Simulation summary

## ordered Cd0.2Hg0.4Zn0.4S in R3m
vdW-DF results
E_form: -0.68 eV per atom